First-principles data

r2SCAN predicts that Cu2Mg3Zn9 (space group Immm) has an average Bader charge of Mg of 1.58 e, an average Bader charge of Cu of -0.56 e and an average Bader charge of Zn of -0.40 e. HSE06 gives CrTi2Te6 (space group P-3m1) a computed electronic band gap of 0.0 eV. r2SCAN+rVV10 shifted to the HSE06 gap gives Br5RhSr4 (space group C2/m) a computed excess of the optical onset over the energy gap of 0.00 eV, a direct absorption edge (α = 10 μm⁻¹) of 1.41 eV and an ideal solar cell efficiency for a 0.5 μm thick absorber with direct absorption only of 33.6 %. r2SCAN+rVV10 predicts that amorphous Ti85W8Zr7 oxide (remark: a learned potential made the glass; this method failed its lab check; its conductivities tend to be low) has a thermal conductivity (Allen-Feldman, 300 K) of 1.09 W m-1 K-1 and a heat diffusivity at 300 K of 0.425 mm²/s. HSE06 gives Al substituting for V in V3Co (space group Pm-3n) (1 in 24) a substitutional energy of -0.2 eV. r2SCAN predicts that B2O6TiZn (space group P2_1/c) (calculated at 600 K) has a 3rd-order/2nd-order force ratio in percent for thermal displacements with classical statistics of 19, a percent 4-phonon contribution to τ⁻¹ of heat-carrying phonons of 20 and a Wigner coherence term as a percentage of total κL of 40. r2SCAN predicts that AsGe2Rh5 (space group Pbam) has a real part of the dielectric function at 633 nm of 3.4 and an ε2 at 633 nm of 22. r2SCAN predicts that chalcopyrite As2CdSi has a computed electronic band gap of 1.1 eV. In the lab, it shows a band gap of 1.55 eV (chalcopyrite, 298 K, direct).